Simulation summary

We ran r²SCAN on In<sub>8</sub>Ga<sub>6</sub>Sn [R-3] and found that its states at the Fermi level per eV per atom of its element (In 5s) is 0.12, its states at the Fermi level per eV per atom of its element (In 5p) is 0.32, its states at the Fermi level per eV per atom of its element (Ga 4s) is 0.11, its states at the Fermi level per eV per atom of its element (Ga 4p) is 0.31, its states at the Fermi level per eV per atom of its element (Sn 5s) is 0.086 and its states at the Fermi level per eV per atom of its element (Sn 5p) is 0.42.
We ran r2SCAN+rVV10 on MnZnGa [P6<sub>3</sub>/mmc] and found that its shear modulus is 47 GPa and its Young's modulus is 119 GPa.
We ran r2SCAN+rVV10 with HSE06 band edges on the point defect Cl<sub>O</sub> in S<sub>2</sub>I<sub>2</sub>O<sub>11</sub> [P2<sub>1</sub>/c] (Wyckoff 4e, x = 0.08, y = 0.67, z = 0.68) and found that its unpaired electrons (charge +1) is 0.00, its unpaired electrons (charge 0) is 1 and its unpaired electrons (charge -1) is 0.00.
We ran r2SCAN+rVV10 on LuCmSe<sub>3</sub> [Cmcm] and found that its nearest neighbours (Lu–Se) is 2.72 Å and its nearest neighbours (Cm–Se) is 2.88 Å.